[PET-OMat-S (machine-learned potential)] elpasolite Cs2NaScCl6, with the lattice vectors of Cs2NaTbCl6: polycrystalline longitudinal sound velocity = 2.798 km/s, vt (polycrystal) = 1.614 km/s, elastic Debye temperature θD = 167.0 K
[SevenNet-0 (machine-learned potential)] PdZn7 (Fm-3m): V/N = 15 Å³ per atom
[r²SCAN] cubic Nb6MnSn (Pm-3, no. 200): N(EF) including spin-orbit coupling = 0.92 per eV per atom
[r2SCAN+rVV10] tetragonal Cs2SrCaSb2 (P-4m2, no. 115): density-of-states mass of conduction electrons = 0.31 m0, conduction-band effective DOS at 300 K = 4.4e+18 cm^-3, energy difference between the first and second conduction bands = 0.13 eV, mh = 3.7 m0, m*_DOS,h = 7.5 m0, NV (300 K) = 5.2e+20 cm^-3
[r²SCAN] Y2NiIr3P4 (P-4m2): absorptive part of the interband relative permittivity at 3 eV = 11, absorptive part of the interband relative permittivity at 5 eV = 8.4
[r2SCAN shifted to the HSE06 gap] Lu(SeO3)F (P21/c): refractive index n for 589 nm light polarised at 20° to the c axis = 1.82, RI at 589 nm (along b) = 1.90, index of refraction at 589 nm along a principal axis tilted 12° from a = 1.98
[r²SCAN] rhombohedral Pt3Pd5 (R-3m, no. 166): ρph(300 K) in the ab plane = 11.54 μΩ·cm, ρph(300 K) along c = 11.87 μΩ·cm, EPC constant λ = 0.420, mean free path le of conduction electrons at 300 K = 5.881 nm
[r²SCAN] monoclinic InAl2CrSe6 (C2/c, no. 15): effective mass of electrons = 7.00 m0
[r²SCAN] zircon-type HoVO4, (110) facet, terminated by 2 O, with HoV beneath, from the bulk band edges (remark: 4f levels left out): surface EA = 4.9 eV
[r2SCAN+rVV10] orthorhombic Sr2ScBi2 (Ibam, no. 72): absolute value of the nuclear quadrupole coupling constant of scandium = 16.8 MHz, maximum scandium nuclear quadrupole resonance (NQR) frequency = 3.45 MHz, main component Vzz of the EFG tensor at Bi = 19.7 ×10²¹ V/m², Bi quadrupolar asymmetry parameter ηQ = 0.17, absolute value of the nuclear quadrupole coupling constant of bismuth = 201 MHz, maximum bismuth nuclear quadrupole resonance (NQR) frequency = 33.4 MHz
[r²SCAN] tetragonal Ag2CdGeS4 (I-4, no. 82), (001) plane strained biaxially by +2.25%: V/N = 23 Å³ per atom
[r2SCAN+rVV10] cubic YRh2 (110)/orthorhombic La4O4Se3 (110) (remark: this method failed a lab check: work of separation): ideal work of separation (W_sep) = 2.50 J m⁻²
[PET-OMAD-S+D3(BJ) (machine-learned potential)] chalcopyrite AgGaSe2 (I-42d, no. 122), +2.4% axial strain in the [110] direction: E_strain = 2.085 meV/atom, uniaxial stress (tension positive) = 1.091 GPa
[r2SCAN+rVV10] monoclinic U2O3Cl4 (C2/m, no. 12): separation of the two highest valence bands in the VBM spin channel = 0.02 eV
[rev-vdW-DF2] Sb2O3 (P21/c): density = 5.593 g cm⁻³, mean nearest-neighbour distance = 2.004 Å, unit-cell parameter a = 8.226 Å, b lattice parameter = 4.670 Å, length of lattice vector c = 10.51 Å, angle between the a and c axes of the conventional cell = 121.0 degrees; vs lab value: Sb2O3 (orthorhombic (valentinite), Pccn): density 5.67 g/cm³ (298 K)
[r2SCAN, at 0 K, by one route] orthorhombic KSr2BiTi4O12 (Pmm2, no. 25): spontaneous polarization = 63.1 μC/cm2